First-principles data

* hafnium rhodium silicide (HfRhSi) (Pnma): r²SCAN magnetic moment 0.00 μB per formula unit
* Fe3Al2Si3O12 (Ia-3d): r²SCAN+D4 magnetic moment 4.0 μB per formula unit